Simulation summary

Sn2VS5Se [P3m1] by BEEF-vdW (remark: doubtful: it relaxed to a cell whose proportions differ from the given one's by over 8%; another spin order may be lower) → magnetic moment 1.03 μB/formula unit
Ag14IrCo [Cmmm] by PBEsol (remark: another spin order may be lower) → magnetic moment 1.66 μB/formula unit